Er3Co11B4 in P6/mmm
functional: r2SCAN
energy above hull (E$_{hull}$): 31 meV atom⁻¹
crystallographic density D$_x$: 9.50 g cm⁻³
μ$_{net}$ without 4f moments: 10.44 μB per formula unit

Ra$_3$Cu$_2$H$_8$ in R$\bar{3}$m, no. 166
functional: r2SCAN
energy above hull (E$_{hull}$): 0.0 meV atom⁻¹
atomization energy per atom: 2.78 eV per atom
crystallographic density D$_x$: 6.58 g cm⁻³
DFT+SOC formation energy: -0.405 eV per atom

PdS$_2$O$_7$ in P2$_1$/c, no. 14
functional: r2SCAN
energy above hull (E$_{hull}$): 39 meV atom⁻¹
atomization energy per atom: 4.05 eV per atom
crystallographic density D$_x$: 3.53 g cm⁻³

C16H12CoN6S2 in C2/c
functional: r2SCAN+rVV10
energy above hull (E$_{hull}$): 237 meV atom⁻¹
atomization energy per atom: 5.14 eV per atom
crystallographic density D$_x$: 1.66 g cm⁻³

SrAl2O4 in Pnma
functional: r2SCAN
energy above hull (E$_{hull}$): 162 meV atom⁻¹
atomization energy per atom: 6.07 eV per atom
crystallographic density D$_x$: 4.80 g cm⁻³

C10H13NOS in P-1
functional: r2SCAN+rVV10
energy above hull (E$_{hull}$): 145 meV atom⁻¹
atomization energy per atom: 4.69 eV per atom
crystallographic density D$_x$: 1.34 g cm⁻³

NdEr$_3$S$_6$ in P2$_1$/m, no. 11
functional: r2SCAN
remark: 4f levels left out
energy above hull (E$_{hull}$): 0.0 meV atom⁻¹
crystallographic density D$_x$: 6.01 g cm⁻³

CuInI2Br2 in P1
functional: r2SCAN+rVV10
energy above hull (E$_{hull}$): 43 meV atom⁻¹
atomization energy per atom: 2.71 eV per atom
crystallographic density D$_x$: 4.87 g cm⁻³
DFT+SOC formation energy: -0.598 eV per atom

Tl$_3$ScPu$_2$Te$_6$ in C2/m, no. 12
functional: r2SCAN+rVV10
energy above hull (E$_{hull}$): 4 meV atom⁻¹
atomization energy per atom: 3.86 eV per atom
crystallographic density D$_x$: 7.77 g cm⁻³
DFT+SOC formation energy: -1.000 eV per atom

Sn$_2$GeTe$_3$ in P$\bar{3}$m1, no. 164
functional: r2SCAN+rVV10
energy above hull (E$_{hull}$): 21 meV atom⁻¹
atomization energy per atom: 3.27 eV per atom
crystallographic density D$_x$: 6.46 g cm⁻³
DFT+SOC formation energy: -0.180 eV per atom

Cs$_6$GaSb$_3$ in P2$_1$/m, no. 11
functional: r2SCAN+rVV10
energy above hull (E$_{hull}$): 0.0 meV atom⁻¹
atomization energy per atom: 2.24 eV per atom
crystallographic density D$_x$: 4.73 g cm⁻³
DFT+SOC formation energy: -0.633 eV per atom

Tl$_4$Ce$_3$ScS$_8$ in R$\bar{3}$m, no. 166
functional: r2SCAN+rVV10
energy above hull (E$_{hull}$): 24 meV atom⁻¹
atomization energy per atom: 4.84 eV per atom
crystallographic density D$_x$: 5.96 g cm⁻³
DFT+SOC formation energy: -1.596 eV per atom